Calculated properties

CdAu$_{3}$ (space group #221)
functional: DFT (LDA)
cell volume: 68.60 Å³
number of formula units Z: 1

NaBaFe4As4 (space group Cmmm)
functional: DFT-r2SCAN
conventional cell volume: 412.4 Å³
number of formula units Z: 2